Computed values

| Crystal | Theory | Result |
|---|---|---|
| C49 ZrSi2(010)/rhombohedral ZnGeO3(0001) interface | r²SCAN+rVV10 | shortest distance across 2.43 Å; interface dipole 0.134 eV |
| I4/mcm CuAl2(110) on P-3m1 SrZn2As2(0001) | r²SCAN+rVV10 | shortest distance across 2.46 Å; interface dipole 0.07 eV |
| P4/mmm FePt(100) on Pm-3m Sr3BiN(110) | r²SCAN+rVV10 | shortest distance across 2.97 Å; interface dipole 3.21 eV |
| Cmc21 MoP2(021) on P41212 MgAs4(100) | r²SCAN+rVV10 | shortest distance across 2.27 Å; interface dipole 0.369 eV |
| cubic CuBr(100)/chalcopyrite MgGeP2(001) interface | r²SCAN+rVV10 | shortest distance across 2.16 Å |
| tetragonal Fe2B(101)/orthorhombic MgSiN2(100) interface | r²SCAN+rVV10 | shortest distance across 1.96 Å; interface dipole 0.466 eV |
| Pnma NiSi(111) on Pnma SnSe(100) | r²SCAN+rVV10 | shortest distance across 2.37 Å; interface dipole 0.52 eV |
| P-4m2 AlGaAs2(001) [zincblende (100)] on I4mm Pb2ZrTiO6(110) [perovskite (100)] | r²SCAN+rVV10 | shortest distance across 1.88 Å |
| Pmmn Cu3Sn(001) on F-43m ZnSe(100) | r²SCAN+rVV10 | shortest distance across 2.43 Å; interface dipole -0.242 eV |
| TaN(11-20) [P-62m]/cubic TiN(100) interface | r²SCAN+rVV10 | shortest distance across 2.04 Å |
| trigonal GeO2(10-11)/scheelite-type HfGeO4(001) interface | r²SCAN+rVV10 | shortest distance across 1.84 Å |
| orthorhombic Mo2C(010)/paraelectric BaAl2O4(0001) interface | r²SCAN+rVV10 | shortest distance across 2.09 Å; interface dipole 1.15 eV |
| fcc Pt(100)/cubic TiNiSn(100) interface | r²SCAN+rVV10 | shortest distance across 2.37 Å; interface dipole 1.65 eV |
| NiAs-type RhTe(10-10)/cubic Si(100) interface | r²SCAN+rVV10 | shortest distance across 2.35 Å |
| cubic FeNi3(100)/cubic CsPbF3(100) interface | r²SCAN+rVV10 | shortest distance across 2.01 Å; interface dipole 1.45 eV |
| tetragonal MoO2(100)/rhombohedral Ga2O3(01-12) interface | r²SCAN+rVV10 | shortest distance across 1.87 Å; interface dipole 2.44 eV |
| trigonal SiO2(10-10)/TiO2(101) [I41/amd] interface | r²SCAN+rVV10 | shortest distance across 1.62 Å |
| P63/mmc Pt2Si3(0001) on R-3m RbDyS2(0001) | r²SCAN+rVV10 | shortest distance across 3.60 Å; interface dipole 2.62 eV |
| cubic LaZn(100)/cubic CuBr(100) interface | r²SCAN+rVV10 | shortest distance across 2.59 Å; interface dipole -1.79 eV |
| tetragonal TaTe4(100)/cubic GaAs(110) interface | r²SCAN+rVV10 | shortest distance across 2.68 Å; interface dipole 0.39 eV |
| fcc Au(110)/β-KBiS2(10-14) interface, coincidence cell 2 | r²SCAN+rVV10 | shortest distance across 2.53 Å; interface dipole 1.50 eV |
| cubic Cu3NbSe4(110)/β-ZrMo2O8(001) interface | r²SCAN+rVV10 | shortest distance across 1.89 Å |
| orthorhombic ScAlN2(010) [wurtzite (10-10)]/cubic BP(100) interface | r²SCAN+rVV10 | shortest distance across 1.44 Å; interface dipole -4.00 eV |
| P-3m1 Ti2O(0001) on Fm-3m MgS(100) | r²SCAN+rVV10 | shortest distance across 2.61 Å; interface dipole 2.51 eV |
| CdSb-type ZnAs(010)/trigonal SiO2(10-10) interface, coincidence cell 2 | r²SCAN+rVV10 | shortest distance across 1.81 Å |
| rhombohedral BiFeO3(11-20)/trigonal Si3N4(10-10) interface | r²SCAN+rVV10 | shortest distance across 1.63 Å |
| P63/mcm Zr5Al3C(10-10) on Imma NiFe2O4(100) [spinel (110)] | r²SCAN+rVV10 | shortest distance across 1.81 Å; interface dipole -0.40 eV |
| fcc Pt(100)/tetragonal SrWO4(001) interface | r²SCAN+rVV10 | shortest distance across 2.16 Å; interface dipole 1.54 eV |
| B2 ErMg(110)/orthorhombic YAlO3(001) interface | r²SCAN+rVV10 | shortest distance across 2.14 Å; interface dipole 0.933 eV |
| rutile RuO2(100)/tetragonal NbP(001) interface, coincidence cell 3 | r²SCAN+rVV10 | shortest distance across 1.88 Å |
| tetragonal MnAl(001)/Heusler Co2FeSi(100) interface | r²SCAN+rVV10 | shortest distance across 2.54 Å |
| AlB2-type YSi2(10-11)/hexagonal CaP(10-10) interface | r²SCAN+rVV10 | shortest distance across 2.35 Å; interface dipole 1.45 eV |